Within GGA-PBEsol, TiNbC (R-3m, rhombohedral) is found to have a min. optical phonon freq. at Γ (imag. as negative) of -42.13 cm-1. Ti4Ni3Cu (Pmmm, orthorhombic) was studied in r²SCAN, where its min. optical phonon freq. at Γ (imag. as negative) equals -94.89 cm-1. MgPd5Al4 (P4/mmm, tetragonal) was studied in GGA-PBEsol, where its min. optical phonon freq. at Γ (imag. as negative) equals 61.57 cm-1, its phonon-induced electrical resistivity parallel to the basal plane at 300 K equals 7.665 uOhm cm, its phonon contribution to the c-axis resistivity at 300 K equals 10.99 uOhm cm, its λ equals 0.400 and its conduction-electron mean free path at 300 K equals 13.85 nm. Ca2Cu4Te3Se (Cm, monoclinic) (under 6 GPa) was studied in GGA-PBEsol, where its min. optical phonon freq. at Γ (imag. as negative) equals 37.84 cm-1. Co2NiCu4 (P1) was studied in MACE-MPA-0 (machine-learned potential), where its min. optical phonon freq. at Γ (imag. as negative) equals 134.1 cm-1. Within GGA-PBEsol, half-Heusler NbIrGe is found to have a min. optical phonon freq. at Γ (imag. as negative) of 200.0 cm-1, a lattice thermal conductivity (κ_xx + κ_yy + κ_zz)/3 at 300 K of 31.34 W/m-K and a mean κ_lat of the monoisotopic crystal at T = 300 K of 32.95 W/m-K. Within GGA-PBEsol, GaAl3PAs3 (Cm, monoclinic) is found to have a min. optical phonon freq. at Γ (imag. as negative) of 66.74 cm-1, a relative permittivity ε_r (electronic contribution, averaged over directions) of 9.993 and a long-wavelength refractive index n_∞ averaged over polarisation directions of 3.161. KAgH2 (C2/m, monoclinic) was studied in PET-OMAD-S (machine-learned potential), where its min. optical phonon freq. at Γ (imag. as negative) equals 31.32 cm-1.